First-principles data

* Y3VCo8 in R3m, rhombohedral: r2SCAN meta-GGA ΔE_hull 85 meV atom⁻¹, crystal binding energy relative to isolated atoms 4.63 eV atom⁻¹, electronic density of states at the Fermi level N(EF) 0.91 per eV per atom, γ_bare 25.7 mJ/(mol K²), mass density 7.30 g/cm^3
* Hg2Pt3SnS6 in P-3m1, trigonal: r2SCAN meta-GGA ΔE_hull 0.0 meV atom⁻¹, crystal binding energy relative to isolated atoms 3.73 eV atom⁻¹, electronic density of states at the Fermi level N(EF) 0.12 per eV per atom, γ_bare 3.5 mJ/(mol K²), mass density 8.72 g/cm^3, E_form (SOC) -0.473 eV atom⁻¹
* ZrSiSe in P4/nmm, tetragonal: r2SCAN meta-GGA ΔE_hull 0.0 meV atom⁻¹, crystal binding energy relative to isolated atoms 5.50 eV atom⁻¹, electronic density of states at the Fermi level N(EF) 0.08 per eV per atom, γ_bare 0.54 mJ/(mol K²), mass density 5.84 g/cm^3; vs expt.: density = 5.98 g/cm³ (tetragonal, X-ray density)
* Fe13Pt3 in Amm2, orthorhombic: r2SCAN meta-GGA ΔE_hull 33 meV atom⁻¹, crystal binding energy relative to isolated atoms 4.99 eV atom⁻¹, electronic density of states at the Fermi level N(EF) 0.53 per eV per atom, γ_bare 19.8 mJ/(mol K²), mass density 10.76 g/cm^3, E_form (SOC) -0.137 eV atom⁻¹
* Sr2Ag4ZnAl3 in P-4m2, tetragonal: r2SCAN meta-GGA ΔE_hull 69 meV atom⁻¹, crystal binding energy relative to isolated atoms 2.96 eV atom⁻¹, electronic density of states at the Fermi level N(EF) 0.50 per eV per atom, γ_bare 11.8 mJ/(mol K²), mass density 5.68 g/cm^3
* HfGa2 in Cmmm, orthorhombic: r2SCAN meta-GGA ΔE_hull 0.0 meV atom⁻¹, crystal binding energy relative to isolated atoms 4.52 eV atom⁻¹, electronic density of states at the Fermi level N(EF) 0.28 per eV per atom, γ_bare 2.01 mJ/(mol K²), mass density 10.22 g/cm^3, E_form (SOC) -0.501 eV atom⁻¹
* MgMnP in P4/nmm, tetragonal: r2SCAN meta-GGA ΔE_hull 67 meV atom⁻¹, crystal binding energy relative to isolated atoms 3.35 eV atom⁻¹, electronic density of states at the Fermi level N(EF) 0.39 per eV per atom, γ_bare 2.76 mJ/(mol K²), mass density 3.95 g/cm^3
* Hf2IrAl8 in P4/mmm, tetragonal: r2SCAN meta-GGA ΔE_hull 30 meV atom⁻¹, crystal binding energy relative to isolated atoms 4.96 eV atom⁻¹, electronic density of states at the Fermi level N(EF) 0.33 per eV per atom, γ_bare 8.5 mJ/(mol K²), mass density 6.87 g/cm^3, E_form (SOC) -0.541 eV atom⁻¹